With r2SCAN+rVV10, we obtain for PbGdAgSe3 (P21/m) an energy above hull of 34 meV/atom, a cohesive energy of 4.24 eV/atom, a density of 7.60 g/cm³ and a formation energy with spin-orbit coupling of -1.084 eV/atom.
With r2SCAN+rVV10, we obtain for TiP2Se6 (R3) an energy above hull of 0.0 meV/atom, a cohesive energy of 3.65 eV/atom and a density of 4.19 g/cm³.
Calculations on C15H17Br2FeN2O3 (P-1) with r2SCAN+rVV10 yield an energy above hull of 266 meV/atom, a cohesive energy of 4.73 eV/atom and a density of 1.98 g/cm³.
With r2SCAN+rVV10, we obtain for CaSr2S3 (Immm) an energy above hull of 17 meV/atom, a cohesive energy of 5.03 eV/atom and a density of 3.34 g/cm³.